Calculated properties

Q: What does DFT-r2SCAN give for a (0001) slab of Zr5Sn3N (P63/mcm) (Zr3Sn3-terminated, with Zr2N beneath and, on the other side, Zr2N-terminated, with Zr3Sn3 beneath)?
A: The γ_avg is 1.60 J/m2 and the mean tensile surface stress averaged over in-plane directions is 1.2 N/m.

Q: What does DFT-r2SCAN give for a (210) slab of Mg2TiRh5B2 (P4/mbm) (Mg-terminated, with Mg and TiRh3 beneath and, on the other side, Rh2B2-terminated, with Rh beneath)?
A: The γ_avg is 2.18 J/m2 and the mean tensile surface stress averaged over in-plane directions is 1.1 N/m.